| Compound | Space group | experimental value | Functional | Formation energy per atom [eV/atom] |
|---|---|---|---|---|
| YCu11Al | No. 12 | - | r²SCAN | -0.13 |
| AuSe | No. 12 | formation enthalpy = -3.9 kJ/mol (β, 298 K) | BEEF-vdW, with its ensemble's spread | -0.10 |